Computed values

Crystal & Space group & Case & Theory & Remark & Result \\
\hline
In$_3$CuSb$_2$S$_2$ & P-4m2, #115 & - & PBEsol & - & min. optical phonon freq. at Γ (imag. as negative) 26.27 cm^-1 \\
Sc$_3$ZnO (scandium zinc oxide) & P6$_3$/m, #176 & - & r2SCAN & - & ε$_1$ at 633 nm 4.8; Im(ε) at 633 nm 14 \\
Ba$_3$SrRhO$_6$ (barium strontium rhodium oxide) & R-3c, #167 & absolute temperature 600 K & r2SCAN & - & median mean free path of heat-carrying phonons 9.7 nm; median group velocity of heat-carrying phonons 2.5 km s⁻¹; median τ of heat-carrying phonons 4.0 ps \\
CaPd$_4$Te$_2$ (calcium palladium telluride) & P4$_2$/mnm, #136 & - & r2SCAN & with spin-orbit coupling & signed distance to the hull of all other phases (positive above) 42 meV atom⁻¹ \\